First-principles data

At the r²SCAN+rVV10 level, C15H10AgN5O4 (P21) shows an exfoliation energy normalised by in-plane area of 16.9 meV/Å², a layer exfoliation energy (ΔE_exf) of 10 meV per atom, an ionization potential (IP) of the isolated layer of 5.11 eV and a 1L electron affinity of 2.54 eV.
According to r²SCAN+rVV10, Fe2Se (Cmcm) has an exfoliation energy normalised by in-plane area of 25.6 meV/Å², a layer exfoliation energy (ΔE_exf) of 53 meV per atom, a Fermi-level DOS of the isolated layer of 0.46 per eV per atom, a monolayer work function of 5.09 eV and a net magnetisation M of the isolated layer of 5.77 μB per formula unit.
According to r²SCAN+rVV10, C10H14MnO9 (P-1) has an exfoliation energy normalised by in-plane area of 22.7 meV/Å², a layer exfoliation energy (ΔE_exf) of 39 meV per atom, an ionization potential (IP) of the isolated layer of 4.34 eV and a 1L electron affinity of 1.43 eV.
At the r²SCAN+rVV10 level, PuAg3Br8 (R-3m) shows an exfoliation energy normalised by in-plane area of 13.4 meV/Å², a layer exfoliation energy (ΔE_exf) of 62 meV per atom, a Fermi-level DOS of the isolated layer of 0.52 per eV per atom and a monolayer work function of 6.60 eV.
At the r²SCAN+rVV10 level, Co3PdSe8 (C2/m) shows an exfoliation energy normalised by in-plane area of 37.7 meV/Å², a layer exfoliation energy (ΔE_exf) of 137 meV per atom, a rigid-layer exfoliation energy of 48.8 meV/Å², an E_exf (lower-energy stacking) of 38.3 meV/Å² and a Fermi-level DOS of the isolated layer of 0.63 per eV per atom.
At the r²SCAN+rVV10 level, ordered Tl2Se0.5S0.5 (C2/m) shows an exfoliation energy normalised by in-plane area of 19.7 meV/Å², a layer exfoliation energy (ΔE_exf) of 106 meV per atom and a rigid-layer exfoliation energy of 24.0 meV/Å².
According to r²SCAN+rVV10, RhAt3 (C2/m) has an exfoliation energy normalised by in-plane area of 17.3 meV/Å², a layer exfoliation energy (ΔE_exf) of 92 meV per atom and an ionization potential (IP) of the isolated layer of 5.32 eV.
At the r²SCAN+rVV10 level, Ti3NbS8 (R-3m) shows an exfoliation energy normalised by in-plane area of 20.1 meV/Å², a layer exfoliation energy (ΔE_exf) of 67 meV per atom, an E_exf (lower-energy stacking) of 22.8 meV/Å², a Fermi-level DOS of the isolated layer of 0.46 per eV per atom and a monolayer work function of 5.71 eV.
At the vdW-DF3-opt2 level, Th2SiI2 (P-3m1) shows an exfoliation energy normalised by in-plane area of 15.64 meV/Å².